DFT results

wurtzite zinc(II) oxide, Cl–Si complex (Cl<sub>O</sub>–Si<sub>Zn</sub>) / r2SCAN / binding energy (positive if they attract) (Cl_O(+1) + Si_Zn(+2) → Cl_O–Si_Zn(+3)) -1.44 eV
hafnon (hafnium orthosilicate), Al–B complex (Al<sub>Si</sub>–B<sub>Si</sub>) / PBE0 (remark: the host may rearrange around Al_Si–B_Si(+1); Al_Si–B_Si can rearrange into a lower defect) / binding energy (positive if they attract) (Al_Si(0) + B_Si(+1) → Al_Si–B_Si(+1)) 0.52 eV